DFT results

Calculations on the F_O defect in Ba₂TiO₄ [P2₁/c, monoclinic] (4e (0.28, 0.01, 0.57), under optimal growth conditions for forming this defect) with r2SCAN with HSE06 band edges (remark: further charges may be stable) yield a defect formation energy at mid-gap of -0.38 eV. With r2SCAN with HSE06 band edges, we obtain for the Li_Mg defect in Mg₂CdZnO₄ [I-42m, tetragonal] (optimal growth conditions for forming the defect) (remark: further charges may be stable) a defect formation energy at mid-gap of 1.04 eV. With r2SCAN with HSE06 band edges, we obtain for Sr vacancy in Sr2ZrO4 [Pbam] (in the growth that favours it most) a defect formation energy at mid-gap of 0.74 eV. With r2SCAN with HSE06 band edges, we obtain for interstitial H in Ba2Sn3O8 [C2/m] (in the growth that favours it most) (remark: further charges may be stable) a defect formation energy at mid-gap of -0.03 eV. With r2SCAN+rVV10 with HSE06 band edges, we obtain for the Br_Se defect in NaSmSe₂ [R-3m, rhombohedral] (optimal growth conditions for forming the defect) a defect formation energy at mid-gap of -0.37 eV. With r2SCAN+rVV10 with HSE06 band edges, we obtain for the In_Zn defect in ZnTe (optimal growth conditions for forming the defect) (remark: further charges may be stable) a defect formation energy at mid-gap of 0.55 eV. Calculations on the Si_Al defect in T2-MgAl₂C₂ (optimal growth conditions for forming the defect) with r2SCAN with HSE06 band edges yield a defect formation energy at mid-gap of 0.65 eV. With r2SCAN with HSE06 band edges, we obtain for Pb on Ti's site in PbTi2O6 [C2/m] (in equilibrium with the phases into which the crystal would decompose) a defect formation energy at mid-gap of 1.03 eV. With r2SCAN with HSE06 band edges, we obtain for the Sr_Rh defect in Sr₄RhTaO₈ [Cmmm, orthorhombic] (optimal growth conditions for forming the defect) (remark: further charges may be stable) a defect formation energy at mid-gap of 2.04 eV. Calculations on the O_S defect in hexagonal Ga₂S₃ (6a site (0.01, 0.67, 0.71), most favorable growth conditions for the defect) with r2SCAN with HSE06 band edges yield a defect formation energy at mid-gap of 0.52 eV. Calculations on the V_As defect in SrGa₂As₂ [P2/m, monoclinic] (Wyckoff 2n, x = 0.24, y = 0.5, z = 0.02, optimum growth conditions for this defect to form) with r2SCAN with HSE06 band edges yield a defect formation energy at mid-gap of 2.17 eV. Calculations on O vacancy in La3AgO6 [P2/m] (site 2l at 0.5 0.25 0.5, in equilibrium with the phases into which the crystal would decompose) with r2SCAN with HSE06 band edges (remark: further charges may be stable) yield a defect formation energy at mid-gap of 0.57 eV.